DFT results

Cs2Au4AsP (#38) by hybrid DFT (HSE06) → unit cell volume 535.7 Å³, number of formula units Z 2